DFT-r2SCAN gives KBa2Bi2O7 in I4mm a density of states at the Fermi level with spin-orbit coupling of 0.11 per eV per atom.

DFT-r2SCAN predicts that Ag₄MgCa₂Ba in R3̄m has an imaginary part of the dielectric constant due to interband transitions at 0.5 eV of 40, an imaginary part of the dielectric constant due to interband transitions at 0.75 eV of 48, an imaginary part of the dielectric constant due to interband transitions at 1 eV of 51, an imaginary part of the dielectric constant due to interband transitions at 1.25 eV of 29, an imaginary part of the dielectric constant due to interband transitions at 1.5 eV of 18 and an imaginary part of the dielectric constant due to interband transitions at 2 eV of 14.

DFT-r2SCAN predicts that Zr2NbAl in Cmcm has a volume of 19.8 Å³ per atom.

DFT-r2SCAN gives Zn₆Au₅Ag in Immm a DOS at the Fermi level of 0.21 per eV per atom.

DFT-r2SCAN predicts that tetracalcium phosphate (Ca₄O₉P₂) (remark: signs depend on the cell's orientation) has a clamped-ion electro-optic coefficient r41 of 0.04 pm/V, a clamped-ion electro-optic coefficient r22 of -0.02 pm/V, a clamped-ion electro-optic coefficient r43 of 0.01 pm/V, a clamped-ion electro-optic coefficient r61 of 0.04 pm/V, a clamped-ion electro-optic coefficient r12 of 0.04 pm/V and a clamped-ion electro-optic coefficient r63 of 0.04 pm/V.

DFT-r2SCAN predicts that BaAu2In in P63/mmc has a Drude plasma energy ħΩ_p of 5.23 eV, a r.m.s. Fermi speed of 7.54 ×10⁵ m/s, a product of resistivity and mean free path of 15.5 ×10⁻¹⁶ Ω m², a lowest free-carrier plasma energy of 2.56 eV, a largest intraband plasma frequency of 6.14 eV and a ρ × λ (best axis) of 11.8 ×10⁻¹⁶ Ω m².

r2SCAN+D3(BJ) gives ScNa₃F₆ in P2₁/c a computed minimum vertical band gap of 8.018 eV.

DFT-r2SCAN predicts that Zn₂MoTa₃C₂ in P3m1 has a mass per unit volume of 11.77 g/cm^3, a ⟨d_NN⟩ of 2.310 Å, a lattice parameter a of 3.100 Å, a unit-cell edge length c of 13.46 Å and a mean distance d_avg of the 12 nearest atoms from the Zn site of 2.959 Å.

TM predicts that Ir7In in Fm-3m has a volume of 14.6 Å³ per atom.

HSE06+SOC gives p-type carriers in ScBaS₂F in P4/mmm a Seebeck coefficient at 300 K and a carrier concentration of 1e+18 cm⁻³ of 448 μV/K, a Seebeck coefficient at 300 K and a carrier concentration of 1e+19 cm⁻³ of 255 μV/K, a Seebeck coefficient at 300 K and a carrier concentration of 1e+20 cm⁻³ of 98 μV/K and a Seebeck coefficient at 300 K and a carrier concentration of 1e+21 cm⁻³ of 40 μV/K.

DFT-HSE06 gives InLiS₂ in P3m1 a computed E_gap of 3.21 eV. When InLiS2 (orthorhombic, Pna21) is measured, the band gap is 3.57 eV.

DFT-r2SCAN predicts that AgGa3Sn in P21/m has an enthalpy of formation of 0.09 eV atom⁻¹.

DFT-r2SCAN gives B in place of Si at the interface of NiSi2(001) on Si(001) (0.84×10¹⁴ per cm²) (remark: a nearly equal site gives another shift; an idealized interface; this method failed its lab check) an electron Schottky barrier height shift, doped minus undoped of 0.16 eV.

r2SCAN+U gives Cr₂Mg₃O₈ in C222₁ a Cr local moment of 0.85 μ_B.

r2SCAN shifted to the HSE06 gap gives Na6NpO6 in R-3 a long-wavelength refractive index of 1.73, an electronic dielectric constant of 2.98, a n(589 nm) of 1.76, a birefringence Δn at long wavelengths of 0.018, a birefringence Δn at 589 nm of 0.020 and an Abbe number (ν_d) of 32.

r2SCAN+rVV10 gives a cubic YSe(100)/cubic ZrOS(100) junction a minimum interfacial distance of 2.24 Å and an interfacial dipole energy of -1.22 eV.

r2SCAN with HSE06 band edges predicts that the Si(111)/NbRh₃ interface (remark: this method failed its lab check) has an electron injection barrier of 0.54 eV and a hole injection barrier of 0.58 eV.

MACE-MPA-0 (machine-learned potential) gives AlAgTe₂ in Pmn2₁ a configurational energy (I4̄2d ordering taken as zero) of 79.95 meV per atom.

DFT-r2SCAN gives Au₃Pd₁₂Mo in P4/mmm an avg. Bader vol. (Mo) of 13.2 Å3, an avg. Bader vol. (Pd) of 15.1 Å3 and an avg. Bader vol. (Au) of 17.3 Å3.

DFT-r2SCAN gives WZn₂O₅ in C222₁ a mass per unit volume of 7.05 g/cm^3, an energy relative to the most stable decomposition products of 75 meV per atom and a cohesive energy E_c of 5.08 eV atom⁻¹.

HSE06 with r2SCAN's spin-orbit shift gives WSe2 on ZrSe3 a computed band gap of ZrSe₃ of 1.222 eV and a computed band gap of WSe₂ of 1.720 eV.

r2SCAN+DMFT at 600 K with J = 0.7 eV and a fixed double counting gives Co3Se4 in C2/m (j: 0.7, double counting: fixed, bands: r2scan, kelvin: 600) a magnetic-ion character at the poorer band edge in DMFT, set to 0 if gapless or if a wide band determines the gap of 0.00 %.

DFT-r2SCAN predicts that InZn₃Ir₂Ca₂ in Cm has a Ca 3d partial density of states at the Fermi level per eV per Ca atom of 0.28, an Ir 5d partial density of states at the Fermi level per eV per Ir atom of 0.41, a Zn 3d partial density of states at the Fermi level per eV per Zn atom of 0.011, an In 5s partial density of states at the Fermi level per eV per In atom of 0.071 and an In 5p partial density of states at the Fermi level per eV per In atom of 0.46.

r2SCAN+rVV10 with HSE06 band edges gives the point defect Hᵢ in Pb₂O₃ in R3̄ (remark: further charges may be stable) a (+/-) charge transition level above the VBM of 1.60 eV and a (+/-) charge transition level below the CBM of 0.68 eV.

r2SCAN+U+rVV10 gives V₂TlCl₆ in C2/m a resistivity × MFP, worst axis of 444 ×10⁻¹⁶ Ω m² and a current spin polarisation P of 100 %.

DFT-PBEsol gives Ti₄N₃ in Cmmm (uniaxial strain ∥ [010]: -0.75%) a lowest optical-branch frequency at the BZ center (negative for an imaginary mode) of 230.1 cm⁻¹.

r2SCAN+rVV10 predicts that C32H16CuF12N8Sb2 in P-1 has a Drude plasma energy ħΩ_p of 0.24 eV, a r.m.s. Fermi speed of 0.51 ×10⁵ m/s, a product of resistivity and mean free path of 667 ×10⁻¹⁶ Ω m², a lowest free-carrier plasma energy of 0.08 eV, a largest intraband plasma frequency of 0.37 eV and a ρ × λ (best axis) of 302 ×10⁻¹⁶ Ω m².

r2SCAN+rVV10 predicts that HfBa₂Se₂S₂ in I4/mmm (T/K = 300) has a cubic-to-harmonic force ratio in percent at classical thermal displacements of 17, a 4ph percentage of the scattering rate of heat-carrying modes of 15 and a coherences' conductivity κ_C as a percentage of total lattice thermal conductivity of 8.

DFT-HSE06 predicts that ordered Cd₀.₂Zn₀.₈O in I4/mmm (+2% isotropic strain within the (001) plane) has a lattice parameter a of 3.187 Å, a unit-cell edge length c of 21.31 Å, a mass per unit volume of 6.965 g/cm^3, a ⟨d_NN⟩ of 2.076 Å, a shortest Zn–neighbor distance in the first coordination shell of 2.025 Å and a d_max from Zn to its first coordination shell of 2.258 Å.

AFQMC on cohesion (against r2SCAN) predicts that Al₅LiS₈ in F4̄3m has an AFQMC correction to the cohesive energy of 0.12 eV atom⁻¹.

r2SCAN, from the Fermi surface predicts that PdPtTe3 in R-3m has an average plasma frequency ω_p of 3.97 eV.

DFT-r2SCAN gives MnCu3 in Pmmn a volume dependence of the magnetic moment, ∂ln m/∂ln V of 0.31 and a bulk modulus (K) of 138 GPa.